Calculated properties

NiAs-type BaO [P63/mmc] | WC | cell volume (4 atoms) 80.77 Å³